First-principles data

HfO8Sn3 [P-4m2, #115] was studied in r²SCAN, where its unit cell volume equals 134.7 Å³ and its number of atoms in the cell equals 12. Within r2SCANh, Al15Cu16GaS16Se16 [C2, #5] is found to have a unit cell volume of 2552 Å³ and a number of atoms in the cell of 128. CsAgIrF6 [C2] was studied in r²SCAN, where its unit cell volume (Z = 2) equals 380.9 Å³ and its volume per atom equals 21.16 Å³. PoY [R-3m, #166] was studied in GGA-PBEsol, where its unit cell volume (hexagonal axes, 6 atoms) equals 183.4 Å³. Bi2CaHfO4Y2 [Amm2, #38] was studied in r²SCAN, where its unit cell volume equals 390.4 Å³ and its number of atoms in the cell equals 20. Ba3Br2H6Sr [Cm, #8] was studied in r²SCAN, where its unit cell volume equals 502.5 Å³ and its number of atoms in the cell equals 24. Within r²SCAN, AuPbSb [F-43m] is found to have a unit cell volume of 329.6 Å³, a number of formula units Z of 4 and a volume per atom of 27.47 Å³. Within DFT-LDA, MnSe [P63/mmc] (remark: not the ground state) is found to have a unit cell volume (Z = 2) of 61.71 Å³. Within r²SCAN, NbTaW10 [P-1, #2] is found to have a unit cell volume of 194.3 Å³ and a number of atoms in the cell of 12. CuHf6N4 [R-3m, #166] was studied in r²SCAN, where its unit cell volume (hexagonal axes) equals 452.4 Å³, its number of atoms in the cell equals 33 and its volume per atom equals 13.71 Å³. Within GGA-PBEsol, Ca2CuPt3 [R-3m, #166] is found to have a unit cell volume (hexagonal axes, Z = 3) of 318.1 Å³ and a volume per atom of 17.67 Å³. CePo2 [P4/nmm, #129] was studied in r2SCAN+rVV10, where its unit cell volume (Z = 2) equals 203.6 Å³.